Calculated properties

DFT (LDA) run on Ba2Zn3 (No. 71), on the lattice of Ca2Zn3 finished: density of states within about 0.2 eV of the Fermi energy = 0.536 states/eV per atom
r2SCAN+rVV10 run on amorphous In0.61Zn0.28Sn0.11O1.42 (remark: a learned potential made the glass) finished: Cahill-Pohl minimum thermal conductivity at 300 K = 0.90 W/mK, Cahill-Pohl lower limit to the thermal conductivity at high T = 1.0 W/mK, compressional wave velocity = 5.02 km/s, vT = 2.48 km/s
r2SCAN+rVV10 run on Zn3Te2Se (No. 9), at 300 K finished: intragrain lattice thermal conductivity along a for a grain size of 100 nm = 4.9 W/mK, grain-interior phonon thermal conductivity parallel to b at 100 nm grain size = 4.4 W/mK, κL along c in a single 100 nm grain = 4.9 W/mK
HSEsol run on Ag2ZnGeSe3Te (No. 8) finished: calculated bandgap = 0.44 eV
DFT (r2SCAN) run on Y2Pt2Bi (P4/mbm) finished: CIE L* = 82, colour parameter a* = 1, CIE 1976 b* coordinate = 7, CIELAB chroma = 7
DFT (r2SCAN) run on Ca3Rh6P5 (No. 59) finished: average Bader volume of Ca = 12.4 Å3, average Bader volume of Rh = 17.4 Å3, average Bader volume of P = 17.3 Å3
DFT (r2SCAN) run on Y2Cu2Sn (No. 127) finished: average Bader volume of Y = 16.1 Å3, average Bader volume of Cu = 20.8 Å3, average Bader volume of Sn = 31.1 Å3
r2SCAN+rVV10 run on Au4SnBi2Sb (No. 139) finished: bare plasma frequency ωpl = 7.98 eV, root mean square (RMS) electron velocity on the Fermi surface = 12.0 ×10⁵ m/s, resistivity–mean free path product (ρλ) = 9.79 ×10⁻¹⁶ Ω m², smallest intraband plasma frequency = 6.76 eV, largest principal plasma frequency = 8.52 eV, best-axis ρλ = 8.65 ×10⁻¹⁶ Ω m²
r2SCAN+rVV10 shifted to the HSE06 gap run on CaYbI4 (No. 10) finished: threshold energy for direct absorption of 1 per micrometer = 3.05 eV, calculated optical absorption onset relative to Eg = 0.04 eV, threshold energy for direct absorption of 10 per micrometer = 7.00 eV, 589 nm absorption coefficient due to k-conserving transitions = 0.00 per μm, ideal solar conversion efficiency of a 0.5 micron thick PV cell without phonon-assisted absorption = 4.0 %
DFT-PBEsol run on Au2Ag3 (No. 166) finished: softest optical mode frequency at q = 0 (negative if unstable) = 33.79 cm⁻¹
r2SCAN+rVV10 run on P-6m2 WC(11-20) on a Pnma Mg2SiO4(100) substrate, fit 2 finished: smallest cross-interface atomic separation = 2.14 Å, interfacial dipole shift = 2.21 eV
r2SCAN with HSE06 band edges run on zinc-blende GaAs (F-43m), interstitial C finished: E(0/+1) - E_VBM = 0.36 eV, E_CBM - E(0/+1) = 0.99 eV
r2SCAN+rVV10 run on Mo3O8(NO3)2 (Imm2), (010) surface finished: surface ionisation potential from a semi-local functional = 8.70 eV, surface electron affinity (semilocal DFT) = 6.41 eV
HSE12s run on In4N3P (No. 6) finished: calculated occupied-unoccupied gap = 0.036 eV
DFT (r2SCAN) run on CaLa2Co4Ga2 (C2/m) finished: Ga 4s orbital occupancy per atom = 1.3, Ga 4s-band center vs. EF (occupied states) = -6.84 eV, Ga 4p orbital occupancy per atom = 2.7, Ga 4p-band center vs. EF (occupied states) = -2.51 eV
DFT (r2SCAN) run on Fe5Ir3 (No. 65) finished: magnitude of the spin contribution to the iridium magnetic moment in the presence of SOC = 0.94 μ_B, net spin magnetisation including spin-orbit coupling = 18.51 μB per formula unit
DFT (r2SCAN) run on MgNiAu6 (No. 123) finished: Ni 3d orbital occupancy per atom = 9.0, Ni 3d-band center vs. EF (occupied states) = -0.81 eV, Au 5d orbital occupancy per atom = 9.8, Au 5d-band center vs. EF (occupied states) = -4.68 eV
DFT (r2SCAN) run on Fe2CrGe (No. 216) finished: volume-normalized absorption cross section of a small nanosphere in water (400–700 nm) = 12 μm²/μm³, volume-normalized absorption cross section of a small nanosphere in water (700–1350 nm) = 3.2 μm²/μm³
DFT (r2SCAN) run on V2RhIr (No. 38) finished: CIE L* = 83, colour parameter a* = 1, CIE 1976 b* coordinate = 0.00, CIELAB chroma = 1
DFT (r2SCAN) run on V4MnGa (No. 123) finished: ρλ figure of merit along the worst transport axis = 39.2 ×10⁻¹⁶ Ω m²
PET-OMat-S (machine-learned potential) run on WRuNi2 (No. 123), neutral hydrogen at an interstitial site, 32-atom cell, from the pure elements finished: ΔEf = 0.15 eV
DFT (r2SCAN) run on MnRu3 (Pmmn) finished: largest sphere-integrated spin magnetisation = 3.21 μ_B
r2SCAN+rVV10 with HSE06 band edges run on P21/m Bi2In4S9(001)/F-43m GaSb(110) heterojunction finished: hole barrier from Bi2In4S9 into GaSb = -1.96 eV
hybrid DFT (HSE06) run on YCr4Cm3O12 (No. 6) finished: magnitude of the largest Cm magnetic moment within an atomic sphere = 6.41 μ_B, largest sphere-integrated Cr moment magnitude = 2.42 μ_B